DFT results

Calculations on the (001) surface of Y3Ge2Si2 (#12) (6.7 Å slab) with HSE06 (remark: doubtful: it includes the strain energy of another functional's geometry) yield a γ_surf of 1.03 J/m2.
With r²SCAN, we obtain for the (11-23) surface of U2ScNi9 (#160) a γ_surf of 2.16 J/m2.
With r²SCAN, we obtain for the (023) surface of BaLa3GeN2 (#63) (remark: perhaps lowered by a distortion) a γ_surf of 0.65 J/m2.
Calculations on the (20-1) surface of La2Y3Pd2 (#12) (terminated by La over Y) with r²SCAN yield a γ_surf of 1.00 J/m2.
Calculations on the (100) surface of Ba2InAlSe5 (#36) (terminated by Ba2InAlSe5 over Ba2InAlSe5) with r2SCAN+rVV10 yield a γ_surf of 0.64 J/m2.
With r²SCAN, we obtain for the (311) surface of MgZr2O2N2 (#216) a γ_surf of 1.37 J/m2.
With r²SCAN, we obtain for the (111) surface of Ba2LaTaO6 (#12) (terminated by O over O and O) a γ_surf of 0.92 J/m2.
Calculations on the (111) surface of double perovskite Ba2ZnMoO6 with r²SCAN yield a γ_surf of 0.94 J/m2.
With r2SCAN+U, we obtain for the (010) surface of iron orthoniobate (#12) a γ_surf of 0.86 J/m2.
With r²SCAN, we obtain for the (100) surface of Ga5Al6SbAs10 (#44) a γ_surf of 0.76 J/m2.
Calculations on the (110) surface of NaSr2AlP3 (#12) with r2SCAN+rVV10 (remark: may be polar) yield a γ_surf of 0.87 J/m2.
With r2SCAN+rVV10, we obtain for the (114) surface of CsAu2 (#71) a γ_surf of 0.50 J/m2.
Calculations on the (211) surface of A15 V3Sb with r²SCAN yield a γ_surf of 2.16 J/m2.
Calculations on the (100) surface of Zr2NbPd (#123) (terminated by half a plane of Zr over NbPd) with r²SCAN yield a γ_surf of 2.17 J/m2.
Calculations on the (100) surface of Nb3Ru4Cu (#139) (8.8 Å slab) with PBEsol yield a γ_surf of 2.57 J/m2.
Calculations on the (212) surface of CoGaGe (#62) (spin polarization neglected) with r²SCAN yield a γ_surf of 1.07 J/m2.
With r²SCAN, we obtain for the (01-12) surface of PdAl4Si (#166) a γ_surf of 1.06 J/m2.
Calculations on the (110) surface of Ta3W (#63) (terminated by 2 Ta over TaW) with r²SCAN yield a γ_surf of 3.10 J/m2.
Calculations on the (10-2) surface of ZnNi3B4O10 (#1) with r2SCAN+U yield a γ_surf of 0.58 J/m2.
With r²SCAN, we obtain for the (111) surface of YFe4Al8 (I4/mmm) a γ_surf of 1.78 J/m2.
With r²SCAN, we obtain for the (111) surface of distrontium germanide (#225) a γ_surf of 0.44 J/m2.
With r²SCAN, we obtain for the (013) surface of Ca2PdZn2 (#71) a γ_surf of 0.77 J/m2.
Calculations on the (0001) surface of RbCeTe2 (R-3m) with r²SCAN yield a γ_surf of 0.45 J/m2.
Calculations on the (100) surface of Ti2Ir (I4/mmm) (4.6 Å film) with PBEsol yield a γ_surf of 3.00 J/m2.
With r2SCAN+rVV10, we obtain for the (210) surface of LiBiSe2 (#227) a γ_surf of 0.54 J/m2.
With r²SCAN, we obtain for the (331) surface of KBaP (#216) (remark: may be polar) a γ_surf of 0.41 J/m2.
With r²SCAN, we obtain for the (001) surface of Pd2Sn (#62) (terminated by Pd over Sn) a γ_surf of 1.31 J/m2.
With r2SCAN+rVV10, we obtain for the (102) surface of C12H10O2PbS2 (P21/c) (ending in half a plane of H over half a plane of H, half a plane of HC, half a plane of C, half a plane of CS, half a plane of C, half a plane of C, half a plane of O, half a plane of PbH2C2, half a plane of O, half a plane of C, half a plane of C, half a plane of CS, half a plane of C, half a plane of HC, half a plane of H, half a plane of H and H) a γ_surf of 0.25 J/m2.
Calculations on the (11-20) surface of V2CS (#166) (7.6 Å slab) with LDA (remark: doubtful: it includes the strain energy of another functional's geometry) yield a γ_surf of 2.66 J/m2.
With r²SCAN, we obtain for the (110) surface of TaIrSn (#216) a γ_surf of 2.30 J/m2.
Calculations on the (10-10) surface of Zr6N (P-31m) (ending in 2 Zr over Zr2N) with r²SCAN yield a γ_surf of 1.69 J/m2.
Calculations on the (0001) surface of MgHgAl (#164) with r²SCAN yield a γ_surf of 0.42 J/m2.